According to the study of adsorption in BEEF-vdW (on RPBE's structures), the hexagonal ordered Hf₀.₁₂₅Zr₀.₈₇₅ (112̄0) surface (space group P6̄m2) (slab: large) has a BEEF-vdW uncertainty in the adsorption energy of CO of 0.37 eV.